DFT results

Q: What does r²SCAN+U give for TaW5O20N (Cm)?
A: The magnetic moment is 0.00 μB per formula unit.

Q: What does r²SCAN+rVV10 give for Dy3NiAl3Si2 (P-62m) (remark: 4f moments left out)?
A: The total spin moment is 0.00 μB/formula unit.